DFT results

Crystal & Symmetry & Functional & Remark & Result \\
\hline
PbHfS3 & No. 62 & HSE06 + SOC & - & intrinsic Seebeck coefficient along the a axis at 900 K -375 uV/K; thermopower S (undoped, b direction, 900 K) -233 uV/K; undoped thermopower at 900 K with ∇T along c 1006 uV/K \\
BaYAgSe2S & No. 63 & r²SCAN + SOC & - & intrinsic Seebeck coefficient along the a axis at 900 K -328 uV/K; thermopower S (undoped, b direction, 900 K) -70 uV/K; undoped thermopower at 900 K with ∇T along c -133 uV/K \\
GaGeSe & No. 166 & r²SCAN + SOC & The undoped crystal's own electrons and holes change the coefficient by 10 μV/K or more up to 10¹⁸ per cm³ at 900 K, and the second set's often at heavier doping and lower temperature too. Those values hang on the gap, and on giving electrons and holes the same relaxation time. r2SCAN usually makes a gap too narrow. HSE06 gives these bands a gap of 0.98 eV & intrinsic Seebeck coefficient along the a axis at 600 K -333 uV/K; intrinsic Seebeck coefficient along the a axis at 900 K -230 uV/K; undoped thermopower at 600 K with ∇T along c -164 uV/K; undoped thermopower at 900 K with ∇T along c -134 uV/K \\
KC6O3NH2Cl2 & No. 2 & r²SCAN + SOC & - & S (undoped, highest-σ direction, 900 K) 854 uV/K; S (undoped, second-best conducting axis, 900 K) 731 uV/K; undoped Seebeck coefficient along the third-best conducting direction at 900 K -639 uV/K \\
AgIn3P2Se2 & No. 115 & r²SCAN + SOC & The undoped crystal's own electrons and holes change the coefficient by 10 μV/K or more up to 10¹⁸ per cm³ at 600 K and up to 10¹⁹ at 900 K, and the second set's often at heavier doping and lower temperature too. Those values, of which some even have their sign reversed, hang on the gap, and on giving electrons and holes the same relaxation time. r2SCAN usually makes a gap too narrow. HSE06 gives these bands a gap of 0.92 eV & intrinsic Seebeck coefficient at room temperature -590 uV/K; intrinsic Seebeck coefficient at 600 K -287 uV/K; intrinsic Seebeck coefficient at 900 K -188 uV/K \\
monoclinic Cu2GeS3 & - & HSE06 + SOC & - & S (undoped, highest-σ direction, 600 K) -149 uV/K; S (undoped, highest-σ direction, 900 K) -83 uV/K; S (undoped, second-best conducting axis, 600 K) -772 uV/K; S (undoped, second-best conducting axis, 900 K) -381 uV/K; undoped Seebeck coefficient along the third-best conducting direction at 600 K -692 uV/K; undoped Seebeck coefficient along the third-best conducting direction at 900 K -331 uV/K \\
KCuHfS3 & No. 63 & r²SCAN + SOC & The undoped crystal's own electrons and holes change the coefficient by 10 μV/K or more up to 10¹⁸ per cm³ at 900 K, and the second set's often at heavier doping and lower temperature too. Those values hang on the gap, and on giving electrons and holes the same relaxation time. r2SCAN usually makes a gap too narrow. HSE06 gives these bands a gap of 1.64 eV & intrinsic Seebeck coefficient at 600 K -25 uV/K; intrinsic Seebeck coefficient at 900 K -45 uV/K \\
corundum-type In2S3 & - & r²SCAN + SOC & The undoped crystal's own electrons and holes change the coefficient by 10 μV/K or more up to 10¹⁸ per cm³ at 900 K, and the second set's often at heavier doping and lower temperature too. Those values hang on the gap, and on giving electrons and holes the same relaxation time. r2SCAN usually makes a gap too narrow. HSE06 gives these bands a gap of 1.40 eV & intrinsic Seebeck coefficient at 600 K -659 uV/K; intrinsic Seebeck coefficient at 900 K -438 uV/K \\
Sr3SnTe4 & P4/mmm & r²SCAN + SOC & The undoped crystal's own electrons and holes change the coefficient by 10 μV/K or more up to 10¹⁸ per cm³ at 900 K, and the second set's often at heavier doping and lower temperature too. Those values hang on the gap, and on giving electrons and holes the same relaxation time. r2SCAN usually makes a gap too narrow. HSE06 gives these bands a gap of 1.06 eV & intrinsic Seebeck coefficient along the a axis at 600 K 36 uV/K; intrinsic Seebeck coefficient along the a axis at 900 K -13 uV/K; undoped thermopower at 600 K with ∇T along c -812 uV/K \\
CuCoPtS4 & No. 74 & r²SCAN + SOC & The undoped crystal's own electrons and holes change the coefficient by 10 μV/K or more up to 10¹⁹ per cm³ at 600 K and up to 10²⁰ at 900 K, and the second set's often at heavier doping and lower temperature too. Those values, of which some even have their sign reversed, hang on the gap, and on giving electrons and holes the same relaxation time. r2SCAN usually makes a gap too narrow. HSE06 gives these bands a gap of 1.16 eV & intrinsic Seebeck coefficient along the a axis at 600 K -404 uV/K; intrinsic Seebeck coefficient along the a axis at 900 K -302 uV/K; thermopower S (undoped, b direction, 600 K) -423 uV/K; thermopower S (undoped, b direction, 900 K) -300 uV/K; undoped thermopower at 600 K with ∇T along c -420 uV/K; undoped thermopower at 900 K with ∇T along c -299 uV/K \\
TeS2 & C2 & HSE06 + SOC & - & intrinsic Seebeck coefficient at 900 K 315 uV/K \\
β-Cd3TeO6 & - & r²SCAN + SOC & The undoped crystal's own electrons and holes change the coefficient by 10 μV/K or more up to 10¹⁸ per cm³ at 900 K, and the second set's often at heavier doping and lower temperature too. Those values hang on the gap, and on giving electrons and holes the same relaxation time. r2SCAN usually makes a gap too narrow. HSE06 gives these bands a gap of 2.44 eV & intrinsic Seebeck coefficient along the a axis at 900 K -659 uV/K; undoped thermopower at 900 K with ∇T along c -676 uV/K \\
Sb4Te3 & No. 166 & r²SCAN + SOC & The undoped crystal's own electrons and holes change the coefficient by 10 μV/K or more up to 10²⁰ per cm³ at 300 K, up to 10²⁰ at 600 K and up to 10²⁰ at 900 K, and the second set's often at heavier doping and lower temperature too. Those values, of which some even have their sign reversed, hang on the overlap, and on giving electrons and holes the same relaxation time. r2SCAN can close a real gap. HSE06 gives these bands no gap & intrinsic Seebeck coefficient along the a axis at room temperature 56 uV/K; intrinsic Seebeck coefficient along the a axis at 600 K 51 uV/K \\
alpha-SnS & - & r²SCAN + SOC & The undoped crystal's own electrons and holes change the coefficient by 10 μV/K or more up to 10¹⁸ per cm³ at 900 K, and the second set's often at heavier doping and lower temperature too. Those values hang on the gap, and on giving electrons and holes the same relaxation time. r2SCAN usually makes a gap too narrow. HSE06 gives these bands a gap of 1.17 eV & intrinsic Seebeck coefficient at 600 K -313 uV/K; intrinsic Seebeck coefficient at 900 K -236 uV/K \\
BaCaMgAs2 & Cmc21 & HSE06 + SOC & - & intrinsic Seebeck coefficient along the a axis at 600 K -835 uV/K; intrinsic Seebeck coefficient along the a axis at 900 K -600 uV/K; thermopower S (undoped, b direction, 600 K) -178 uV/K; thermopower S (undoped, b direction, 900 K) -173 uV/K; undoped thermopower at 600 K with ∇T along c 637 uV/K; undoped thermopower at 900 K with ∇T along c 418 uV/K \\
CaPtGe2 & No. 71 & r²SCAN + SOC & The undoped crystal's own electrons and holes change the coefficient by 10 μV/K or more up to 10²¹ per cm³ at 300 K, up to 10²¹ at 600 K and up to 10²¹ at 900 K, and the second set's often at heavier doping and lower temperature too. Those values, of which some even have their sign reversed, hang on the overlap, and on giving electrons and holes the same relaxation time. HSE06 gives these bands no gap & undoped thermopower at room temperature with ∇T along c -15 uV/K; undoped thermopower at 600 K with ∇T along c -25 uV/K; undoped thermopower at 900 K with ∇T along c -33 uV/K \\
Ag2BeSiTe4 & I-4 & HSE06 + SOC & - & intrinsic Seebeck coefficient at 900 K 4 uV/K \\
ThRu4P12 & No. 204 & r²SCAN + SOC & The undoped crystal's own electrons and holes change the coefficient by 10 μV/K or more up to 10¹⁸ per cm³ at 300 K, up to 10¹⁹ at 600 K and up to 10²⁰ at 900 K, and the second set's often at heavier doping and lower temperature too. Those values hang on the gap, and on giving electrons and holes the same relaxation time. r2SCAN usually makes a gap too narrow. HSE06 gives these bands a gap of 0.37 eV & intrinsic Seebeck coefficient at room temperature 141 uV/K; intrinsic Seebeck coefficient at 600 K 77 uV/K; intrinsic Seebeck coefficient at 900 K 60 uV/K \\
Cu2ScGaO4 & No. 164 & r²SCAN + SOC & The undoped crystal's own electrons and holes change the coefficient by 10 μV/K or more up to 10¹⁸ per cm³ at 900 K, and the second set's often at heavier doping and lower temperature too. Those values hang on the gap, and on giving electrons and holes the same relaxation time. r2SCAN usually makes a gap too narrow. HSE06 gives these bands a gap of 2.50 eV & intrinsic Seebeck coefficient at 900 K -443 uV/K \\
Cu2InGaS4 & No. 121 & r²SCAN + SOC & The undoped crystal's own electrons and holes change the coefficient by 10 μV/K or more up to 10¹⁸ per cm³ at 600 K and up to 10¹⁹ at 900 K, and the second set's often at heavier doping and lower temperature too. Those values, of which some even have their sign reversed, hang on the gap, and on giving electrons and holes the same relaxation time. r2SCAN usually makes a gap too narrow. HSE06 gives these bands a gap of 1.42 eV & intrinsic Seebeck coefficient at room temperature -701 uV/K; intrinsic Seebeck coefficient at 600 K -332 uV/K; intrinsic Seebeck coefficient at 900 K -215 uV/K \\
Bi2Cu2O2TeSe & P4mm & HSE06 + SOC & - & intrinsic Seebeck coefficient along the a axis at 600 K -13 uV/K; intrinsic Seebeck coefficient along the a axis at 900 K -14 uV/K; undoped thermopower at 900 K with ∇T along c -124 uV/K \\
W3MoS8 & P-6m2 & HSE06 + SOC & - & intrinsic Seebeck coefficient at 900 K -57 uV/K \\
CaIn2P2 & R-3m & HSE06 + SOC & - & intrinsic Seebeck coefficient at 600 K 68 uV/K; intrinsic Seebeck coefficient at 900 K 45 uV/K \\
IrBiP & No. 14 & HSE06 + SOC & - & intrinsic Seebeck coefficient at room temperature 144 uV/K; intrinsic Seebeck coefficient at 600 K 71 uV/K; intrinsic Seebeck coefficient at 900 K 31 uV/K \\
1T-PtS2 & No. 164 & r²SCAN + SOC & The undoped crystal's own electrons and holes change the coefficient by 10 μV/K or more up to 10¹⁸ per cm³ at 600 K and up to 10¹⁹ at 900 K, and the second set's often at heavier doping and lower temperature too. Those values, of which some even have their sign reversed, hang on the gap, and on giving electrons and holes the same relaxation time. r2SCAN usually makes a gap too narrow. HSE06 gives these bands a gap of 1.29 eV & intrinsic Seebeck coefficient along the a axis at 600 K -253 uV/K; intrinsic Seebeck coefficient along the a axis at 900 K -152 uV/K; undoped thermopower at 600 K with ∇T along c -270 uV/K; undoped thermopower at 900 K with ∇T along c -225 uV/K \\
half-Heusler ScAuSn & F-43m & HSE06 + SOC & - & intrinsic Seebeck coefficient at room temperature -21 uV/K; intrinsic Seebeck coefficient at 600 K -30 uV/K; intrinsic Seebeck coefficient at 900 K -31 uV/K \\
SrZnPF & P4/nmm & r²SCAN + SOC & The undoped crystal's own electrons and holes change the coefficient by 10 μV/K or more up to 10¹⁸ per cm³ at 900 K, and the second set's often at heavier doping and lower temperature too. Those values hang on the gap, and on giving electrons and holes the same relaxation time. r2SCAN usually makes a gap too narrow. HSE06 gives these bands a gap of 1.69 eV & intrinsic Seebeck coefficient along the a axis at 600 K -326 uV/K; intrinsic Seebeck coefficient along the a axis at 900 K -187 uV/K; undoped thermopower at 600 K with ∇T along c -979 uV/K; undoped thermopower at 900 K with ∇T along c -655 uV/K \\
MgSiAsP & No. 24 & HSE06 + SOC & - & intrinsic Seebeck coefficient at 900 K -437 uV/K \\
In4GeSb2Te & No. 121 & r²SCAN + SOC & The undoped crystal's own electrons and holes change the coefficient by 10 μV/K or more up to 10¹⁹ per cm³ at 300 K, up to 10¹⁹ at 600 K and up to 10¹⁹ at 900 K, and the second set's often at heavier doping and lower temperature too. Those values, of which some even have their sign reversed, hang on the gap, and on giving electrons and holes the same relaxation time. r2SCAN usually makes a gap too narrow. HSE06 gives these bands a gap of 0.22 eV & intrinsic Seebeck coefficient along the a axis at room temperature -80 uV/K; intrinsic Seebeck coefficient along the a axis at 600 K -70 uV/K; intrinsic Seebeck coefficient along the a axis at 900 K -73 uV/K; undoped thermopower at room temperature with ∇T along c -68 uV/K; undoped thermopower at 600 K with ∇T along c -67 uV/K; undoped thermopower at 900 K with ∇T along c -67 uV/K \\
AuTe2Cl & No. 63 & r²SCAN + SOC & The undoped crystal's own electrons and holes change the coefficient by 10 μV/K or more up to 10²⁰ per cm³ at 300 K, up to 10²⁰ at 600 K and up to 10²⁰ at 900 K, and the second set's often at heavier doping and lower temperature too. Those values, of which some even have their sign reversed, hang on the overlap, and on giving electrons and holes the same relaxation time. r2SCAN can close a real gap. HSE06 gives these bands no gap & undoped thermopower at room temperature with ∇T along c -44 uV/K; undoped thermopower at 600 K with ∇T along c -59 uV/K; undoped thermopower at 900 K with ∇T along c -64 uV/K \\
WMo2Te6 & P3m1 & HSE06 + SOC & - & intrinsic Seebeck coefficient along the a axis at 600 K 124 uV/K; intrinsic Seebeck coefficient along the a axis at 900 K 51 uV/K \\
Bi2GeS4 & No. 166 & r²SCAN + SOC & The undoped crystal's own electrons and holes change the coefficient by 10 μV/K or more up to 10¹⁸ per cm³ at 600 K and up to 10¹⁹ at 900 K, and the second set's often at heavier doping and lower temperature too. Those values hang on the gap, and on giving electrons and holes the same relaxation time. r2SCAN usually makes a gap too narrow. HSE06 gives these bands a gap of 0.73 eV & intrinsic Seebeck coefficient at room temperature -118 uV/K \\